First-principles data

[r2SCAN+rVV10] CsAcVS4 (P21/m): first-neighbor distance r(V–S) = 2.18 Å, first-neighbor distance r(Ac–S) = 3.01 Å, first-neighbor distance r(Cs–S) = 3.57 Å